Simulation summary

Cd4Be2S3Se3 [P3m1, #156] | DFT-PBEsol | cell volume (12 atoms) 270.3 Å³
Sc5GeS4 [I4/m, #87] | DFT-r2SCAN | cell volume (20 atoms) 367.4 Å³
Cd2GeSiP4 [I-4, #82] | SOGGA | cell volume 340.9 Å³ | number of formula units Z 2 | volume per atom 21.31 Å³
chalcopyrite AgGaS2 | SevenNet-0 (machine-learned potential) | cell volume 354.5 Å³ | number of formula units Z 4 | volume per atom 22.16 Å³
PdSnSb2 [Cmmm, #65] | r²SCAN-L | cell volume (8 atoms) 200.1 Å³ | volume per atom 25.02 Å³
BaPdZnAs2 [I-4m2] | MS-B86bl | cell volume 221.1 Å³ | number of formula units Z 2 | volume per atom 22.11 Å³
CuMnF4 [I4/mcm, #140] | r²SCAN+U | cell volume 270.2 Å³ | number of atoms in the cell 24
SnHfO4 [F-43m, #216] | DFT-PBEsol | cell volume 704.4 Å³ | number of atoms in the cell 24